DFT results

Cu3Zn3Te2O12 in I2_13 by r²SCAN+U -> shortest Cu–O bond length 1.93 Å, shortest Te–O bond length 1.93 Å, shortest Zn–O bond length 2.02 Å
MgAg2ZnIn in P3m1 by r2SCAN -> shortest Ag–In bond length 2.67 Å, shortest Mg–Ag bond length 2.69 Å, shortest Ag–Zn bond length 2.72 Å
Y3Mg3PtCuZn in P-6 by r2SCAN -> shortest Mg–Cu bond length 2.69 Å, shortest Mg–Zn bond length 2.92 Å, shortest Y–Pt bond length 2.94 Å
La2Pt6InB in R-3m by r2SCAN -> shortest Pt–B bond length 2.11 Å, shortest Pt–In bond length 2.69 Å, shortest La–Pt bond length 3.04 Å
Ca2NiAu3Al4 in P-4m2 by r2SCAN -> shortest Au–Al bond length 2.48 Å, shortest Ni–Al bond length 2.48 Å, shortest Ca–Au bond length 3.25 Å
BaCu5Ga2 in Immm by r2SCAN -> shortest Cu–Cu bond length 2.37 Å, shortest Cu–Ga bond length 2.39 Å, shortest Ba–Cu bond length 3.28 Å
LiBiZnF6 in P-31c by r2SCAN -> shortest Li–F bond length 2.01 Å, shortest Zn–F bond length 2.02 Å, shortest Bi–F bond length 2.29 Å
Ca2MgRuO6 in C2/m by r2SCAN -> shortest Ru–O bond length 1.90 Å, shortest Mg–O bond length 2.03 Å, shortest Ca–O bond length 2.32 Å